Calculated properties

| crystal | space group | system | theory | remark | result |
|---|---|---|---|---|---|
| ordered LiTa0.25Nb0.75O3 | R3 | point defect F_O, site 9b at 0.01 0.38 0.47 | r²SCAN with HSE06 band edges | further charges may be stable | spectral width of the emission at T = 300 K (h⁺ capture, initial q = 0) 0.67 eV |
| SnLi2Se3 | Cc | point defect Al_Sn | r²SCAN+rVV10 with HSE06 band edges | - | emission bandwidth at 300 K for electron capture by a center of charge 0 0.40 eV |
| MgGeTeO6 | P-31c | Li on Mg's site | r²SCAN with HSE06 band edges | further charges may be stable | emission bandwidth at 300 K for electron capture by a center of charge 0 0.72 eV |
| brannerite-type ZnV2O6 | C2/m | Cl on O's site, site 4i at 0.35 0 0.89 | r²SCAN with HSE06 band edges | - | spectral width of the emission at T = 300 K (h⁺ capture, initial q = 0) 0.48 eV |
| YPS4 | I4_1/acd | point defect As_S, site 32g at 0.09 0.11 0.0 | r²SCAN with HSE06 band edges | further charges may be stable | emission bandwidth at 300 K for electron capture by a center of charge 0 0.56 eV |
| Sr3TeS2 | Immm | point defect V_Sr, site 4i at 0 0 0.32 | r²SCAN+rVV10 with HSE06 band edges | further charges may be stable | emission bandwidth at 300 K for electron capture by a center of charge -1 0.42 eV |
| Ti2In2O7 | C2/m | point defect O_i | r²SCAN with HSE06 band edges | further charges may be stable | spectral width of the emission at T = 300 K (h⁺ capture, initial q = -2) 0.67 eV |
| MgCN2 | R-3m | Li on Mg's site | r²SCAN with HSE06 band edges | further charges may be stable | emission bandwidth at 300 K for electron capture by a center of charge 0 0.54 eV |
| Ga4SnS7 | Pc | Ga on Sn's site | r²SCAN with HSE06 band edges | further charges may be stable | emission bandwidth at 300 K for electron capture by a center of charge 0 0.59 eV |
| BiBa2SbO6 | C2/m | point defect Co_Sb | r²SCAN with HSE06 band edges | further charges may be stable | emission bandwidth at 300 K for electron capture by a center of charge -1 0.43 eV |
| CuPdSbS3 | P212121 | F on S's site, site 4a at 0.22 0.13 0.91 | r²SCAN with HSE06 band edges | further charges may be stable | spectral width of the emission at T = 300 K (h⁺ capture, initial q = -1) 0.30 eV |
| W2InAgO8 | P2/c | point defect H_i | r²SCAN with HSE06 band edges | - | spectral width of the emission at T = 300 K (h⁺ capture, initial q = 0) 0.58 eV |
| Ga2S3 | Imm2 | point defect N_S, site 4d at 0 0.33 0.24 | r²SCAN with HSE06 band edges | further charges may be stable | emission bandwidth at 300 K for electron capture by a center of charge 0 0.47 eV |
| Ti4Ag2O9 | C2/m | point defect Co_Ti, site 4i at 0.3 0 0.61 | r²SCAN with HSE06 band edges | - | emission bandwidth at 300 K for electron capture by a center of charge 0 0.45 eV |
| Ag2GaAlSe4 | I-4 | Ni on Ga's site | r²SCAN+rVV10 with HSE06 band edges | - | emission bandwidth at 300 K for electron capture by a center of charge 0 0.24 eV |
| Al2MgS4 | R-3m | point defect Al_i | r²SCAN+rVV10 with HSE06 band edges | further charges may be stable | emission bandwidth at 300 K for electron capture by a center of charge +2 0.53 eV |
| MgGeN2 | I-42d | point defect V_N | r²SCAN with HSE06 band edges | - | spectral width of the emission at T = 300 K (h⁺ capture, initial q = 0) 0.51 eV |
| SrZrP2O8 | P-1 | point defect Sr_Zr | r²SCAN with HSE06 band edges | further charges may be stable | emission bandwidth at 300 K for electron capture by a center of charge -1 0.83 eV |
| 2H-MoS2 | - | point defect Pt_Mo | r²SCAN+rVV10 with HSE06 band edges | - | emission bandwidth at 300 K for electron capture by a center of charge 0 0.21 eV |
| triclinic CaGe2O5 | - | point defect Ca_Ge, site 1a at 0 0 0 | r²SCAN with HSE06 band edges | - | emission bandwidth at 300 K for electron capture by a center of charge -1 0.75 eV |
| M-type TaLuO4 | - | point defect Lu_Ta | r²SCAN with HSE06 band edges | further charges may be stable | emission bandwidth at 300 K for electron capture by a center of charge -1 0.61 eV |
| reidite (ZrSiO4) | I41/a | P on Si's site | r²SCAN with HSE06 band edges | further charges may be stable | spectral width of the emission at T = 300 K (h⁺ capture, initial q = 0) 0.65 eV |
| alpha-W2La2O9 | - | point defect Nb_W, site 2i at 0.34 0.35 0.8 | r²SCAN with HSE06 band edges | - | emission bandwidth at 300 K for electron capture by a center of charge 0 0.67 eV |
| Sn3CdCs2Se8 | P2_12_12_1 | point defect Pr_Cd | r²SCAN+rVV10 with HSE06 band edges | further charges may be stable | spectral width of the emission at T = 300 K (h⁺ capture, initial q = -1) 0.37 eV |
| alpha-Ga4GeO8 | - | point defect N_O, site 4i at 0.11 0 0.7 | r²SCAN with HSE06 band edges | - | spectral width of the emission at T = 300 K (h⁺ capture, initial q = -1) 0.63 eV |
| Ba3V2O18P4 | P-1 | point defect W_V | r²SCAN with HSE06 band edges | further charges may be stable | spectral width of the emission at T = 300 K (h⁺ capture, initial q = 0) 0.67 eV |
| chalcopyrite CuAlS2 | I-42d | Al on S's site | r²SCAN with HSE06 band edges | - | emission bandwidth at 300 K for electron capture by a center of charge +1 0.27 eV |
| olivine-type Mg2SiSe4 | - | point defect V_Mg, site 4c at 0.23 0.25 0.49 | r²SCAN with HSE06 band edges | further charges may be stable | emission bandwidth at 300 K for electron capture by a center of charge -1 0.37 eV |